## barium niobium fluoride (Ba₃NbF₁₀) (space group Cmcm)
r²SCAN results
mean Bader charge (Ba): 1.74 e
mean Bader charge (Nb): 2.71 e
mean Bader charge (F): -0.79 e